Cu2Sb2S5 [No. 12]
functional: PBEsol+DMFT
electronic specific heat coefficient: 11.988 mJ/(mol K²)

Cr2Co2C [No. 12]
functional: PBEsol+DMFT
electronic specific heat coefficient: 27.505 mJ/(mol K²)

Ni3Cu [No. 59]
functional: PBEsol+DMFT
electronic specific heat coefficient: 65.00 mJ/(mol K²)

TiCoNi2Al2 [No. 65]
functional: PBEsol+DMFT
electronic specific heat coefficient: 8.250 mJ/(mol K²)

(010)-oriented ZrTiNbN3 surface [No. 15], 4.7-Å-thick slab
functional: PBEsol+DMFT
electronic specific heat coefficient: 8.436 mJ/(mol K²)

Mo6Ni7 [No. 166], +1% uniaxial strain parallel to [1-100]
functional: PBEsol+DMFT
electronic specific heat coefficient: 55.30 mJ/(mol K²)

CrIr4, thin (110)-oriented layer, ≈8-Å-thick layer, film plane {210} in the underlying cubic frame, outermost Ir exchanged for Co
functional: PBEsol+DMFT
electronic specific heat coefficient: 41.135 mJ/(mol K²)

ZrTa4Co [No. 123]
functional: PBEsol+DMFT
electronic specific heat coefficient: 16.176 mJ/(mol K²)

Nb2CSe2 [No. 166], ε_biax = -2% in the (0001) plane
functional: PBEsol+DMFT
electronic specific heat coefficient: 2.655 mJ/(mol K²)

LaRuIrAsP [No. 20]
functional: PBEsol+DMFT
electronic specific heat coefficient: 4.290 mJ/(mol K²)

Rh2AlSi2 [No. 164]
functional: PBEsol+DMFT
electronic specific heat coefficient: 2.635 mJ/(mol K²)

BaRu2Ge2 [Fddd], +3% biaxial strain in the (010) plane, other dimensions held
functional: PBEsol+DMFT
electronic specific heat coefficient: 4.130 mJ/(mol K²)

vanadium disulfide (VS2) [No. 136], +1.12% [001]/[110] shear strain
functional: PBEsol+DMFT
electronic specific heat coefficient: 9.372 mJ/(mol K²)

Y3CoZn2 [P4/mmm], at 1 GPa
functional: PBEsol+DMFT
electronic specific heat coefficient: 18.246 mJ/(mol K²)

TiB4 [No. 71]
functional: PBEsol+DMFT
electronic specific heat coefficient: 3.065 mJ/(mol K²)

Co2Ag2Cu [C2/m], (001) surface, 16.6 Å film
functional: PBEsol+DMFT
electronic specific heat coefficient: 102.60 mJ/(mol K²)